Simulation summary

According to the RPA on formation and cohesion (on r²SCAN's orbitals), Ba3Sr4O7 (space group Immm) has an atomisation energy per atom within the random phase approximation (RPA) of 4.95 eV atom⁻¹ and a formation energy E_f at the RPA level of -2.90 eV atom⁻¹.
At the the RPA on formation and cohesion (on r²SCAN's orbitals) level, Ba2H3I (space group P-3m1) shows an atomisation energy per atom within the random phase approximation (RPA) of 3.00 eV atom⁻¹ and a formation energy E_f at the RPA level of -1.05 eV atom⁻¹.